DFT results

crystal	space group	case	theory	remark	result
NiCoGaO4	P4122	-	r²SCAN+U	-	highest phonon frequency 726 cm-1; mean phonon frequency 407 cm-1; Debye temperature of the mean phonon frequency 781 K; widest phonon gap 0 cm-1; zero point energy 75.7 meV/atom; isochoric specific heat at 298 K 0.500 J/(g K)
ZnTaNbO6	#18	-	r²SCAN	-	quadrupole coupling size (Nb) 57.1 MHz; highest NQR line (Nb) 9.45 MHz
Li2PmCoH8	#164	-	HSE06	4f levels left out	calculated band gap 2.08 eV
SrPt3In3	P63/m	-	r²SCAN	-	field gradient Vzz (Sr) 3.22 ×10²¹ V/m²; field gradient's asymmetry (Sr) 0.00; quadrupole coupling size (Sr) 23.7 MHz; highest NQR line (Sr) 3.95 MHz; field gradient Vzz (In) 18.8 ×10²¹ V/m²; field gradient's asymmetry (In) 0.43
cubic RbCdF3	Pm-3m	Ag substituting for Cd, 1 in 7	DD-RSH-CAM	-	net spin moment of the cell 1 μB
HgCd3Te4	#121	p-type conduction	HSE06 + SOC	-	Seebeck coefficient at 600 K (doping 1e+18 per cm³) 548 μV/K; Seebeck coefficient at 600 K (doping 1e+19 per cm³) 351 μV/K; Seebeck coefficient at 600 K (doping 1e+20 per cm³) 168 μV/K; Seebeck coefficient at 600 K (doping 1e+21 per cm³) 57 μV/K
alpha-TeO2	#92	(100) surface plane, Te termination above O, from the bulk band edges	HSE06	-	surface ionization energy 6.47 eV
CrRh2Sn	#139	bismuth-for-tin substitution (Bi_Sn), 1 in every 8 substituted	PBEsol	-	density of states within about 0.4 eV of the Fermi level 0.548 states/eV per atom; spin polarisation near the Fermi level -0.40 %; net spin moment of the cell 0.172 μB; largest spin moment on one atom 2.770 μB
Ba2CaS2I2	#139	-	r²SCAN+rVV10 shifted to the HSE06 gap	-	onset of direct absorption at 1 per μm 3.90 eV; calculated onset above band gap 0.08 eV; onset of direct absorption at 10 per μm 4.70 eV; direct absorption at 589 nm 0.00 per μm; efficiency of an ideal solar cell 0.5 μm thick by direct absorption 0.1 %
Al6Sb4Te3	#146	(10-11) surface plane	r²SCAN+rVV10	-	surface energy 0.62 J/m2
Nb5Mn	#123	-	r²SCAN	-	log moment slope with log volume 2.76; hydrostatic bulk modulus 143 GPa
CsCl-type UBi	-	-	rVV10	-	density of states within about 0.2 eV of the Fermi level 1.322 states/eV per atom; mean Fermi velocity 1.309 10⁵ m/s; spin polarisation near the Fermi level 77.09 %; shear modulus (Hill average) 23.63 GPa; Young's modulus (Hill average) 63.64 GPa; elastic constant C11 102.0 GPa
In3GaAs4	#115	+0.75% isotropic strain within the (110) plane	PET-OMAD-S (machine-learned potential)	without LO-TO splitting	highest zone-center phonon 235 cm-1
Sr2ScSbO6	I4/m	-	r²SCAN	-	hole mass (in the ab plane) 3.0 m_e; hole mass (along c) 1.2 m_e
In2SeI4	#139	-	LAK	-	calculated smallest direct gap 1.540 eV
La2AuGaAl6	#99	-	r²SCAN	-	unscreened plasma energy of free electrons 2.59 eV; least unscreened plasma energy over polarisations 2.02 eV; lowest plasmon 13.47 eV; plasmonic quality −ε1/ε2 at 633 nm 0.15; sunlight absorbed by an opaque piece 38 %; daylight through a 10 nm film 18 %
CoI2·2H2O	P-1	-	HSE06	-	calculated least direct gap 3.10 eV; calculated band gap with spin-orbit coupling 3.01 eV
Mo2Ru2CoIrSi6	Fmm2	-	r²SCAN+SOC	-	density of states within about 0.4 eV of the Fermi level 0.414 states/eV per atom
Sc2Pt2Zn	#71	-	r²SCAN	-	plasma frequency 4.27 eV; rms Fermi velocity 4.33 ×10⁵ m/s; resistivity times mean free path 13.0 ×10⁻¹⁶ Ω m²; lowest plasma frequency 2.64 eV; highest plasma frequency 5.96 eV; resistivity times mean free path along best axis 7.67 ×10⁻¹⁶ Ω m²
SnSe2	#166	-	vdW-DF-cx	-	elastic constant C13 15.55 GPa; elastic constant C33 24.15 GPa; elastic constant C44 7.80 GPa; Poisson's ratio (Hill average) 0.266
Rb2Zn2SbAs	P-6m2	-	r²SCAN+rVV10	-	absorption of a small sphere in water (400 to 700 nm) 6.5 μm²/μm³; absorption of a small sphere in water (700 to 1350 nm) 1.5 μm²/μm³
Pd3Cu	#139	-	r²SCAN	-	volume 14.2 Å³/atom
Sr2Sb2O2Se3	#12	fluorine-for-selenium substitution (F_Se), 4i, frac. coords. 0.37 0 0.3, growth conditions minimizing the defect's E_form	r²SCAN with HSE06 band edges	further charges may be stable; By its imaginary polar vibration the perfect crystal would distort at 0 K, and these numbers are for the undistorted form	formation energy with Fermi level at valence band top (charge -1) 1.70 eV
MgZn2S3	Imm2	F on S's site, site 2b at 0 0.5 0.23, in the growth that favours it most	r²SCAN with HSE06 band edges	-	formation energy with Fermi level at valence band top (charge +1) -0.89 eV; formation energy with Fermi level at valence band top (charge -1) 4.75 eV
Mg2La/AlGaN2(0001) interface	-	-	r²SCAN	-	interface energy 0.16 J/m²
AgMgCr4Se8	#216	-	r²SCAN	-	electrons per atom (filled shells, Ag 4d) 9.7; band centre from the Fermi level (filled shells, Ag 4d) -3.65 eV; electrons per atom (filled shells, Cr 3d) 4.7; band centre from the Fermi level (filled shells, Cr 3d) -1.97 eV; electrons per atom (filled shells, Se 4p) 4.7; band centre from the Fermi level (filled shells, Se 4p) -2.70 eV
La3FeC4	C2/m	-	r²SCAN	-	magnetic moment 0.10 μB/atom
Cu4AlSi	#156	-	r²SCAN	-	magnetic moment 0.00 μB/atom
Ag2P3	#12	sulfur-for-phosphorus substitution (S_P), Wyckoff 8j, x = 0.17, y = 0.38, z = 0.68	HSE06	further charges may be stable	transition level above valence band (+1/-1) 0.92 eV; transition level below conduction band (+1/-1) 0.10 eV
Au4GaBi5	#12	-	r²SCAN+rVV10	-	states at the Fermi level per eV per atom of its element (Au 5d) 0.083; states at the Fermi level per eV per atom of its element (Ga 4s) 0.10; states at the Fermi level per eV per atom of its element (Ga 4p) 0.31; states at the Fermi level per eV per atom of its element (Bi 6s) 0.022; states at the Fermi level per eV per atom of its element (Bi 6p) 0.54
GeSi6C	#156	under biaxial strain of +1.5% in the (0001) plane, other dimensions fixed	GFN1-xTB (tight binding)	-	lowest optical phonon at the zone centre (negative if imaginary) 31.25 cm⁻¹
Ba3Mg2Cu2P4	#164	electrons in the conduction band	r²SCAN + SOC	The undoped crystal's own electrons and holes change the coefficient by 10 μV/K or more up to 10¹⁸ per cm³ at 300 K, up to 10¹⁹ at 600 K and up to 10²⁰ at 900 K, and the second set's often at heavier doping and lower temperature too. Those values, of which some even have their sign reversed, hang on the gap, and on giving electrons and holes the same relaxation time. r2SCAN usually makes a gap too narrow. HSE06 gives these bands a gap of 0.72 eV	Seebeck coefficient at 600 K (doping 1e+18 per cm³) 53 μV/K; Seebeck coefficient at 600 K (doping 1e+19 per cm³) -127 μV/K; Seebeck coefficient at 600 K (doping 1e+20 per cm³) -231 μV/K; Seebeck coefficient at 600 K (doping 1e+21 per cm³) -90 μV/K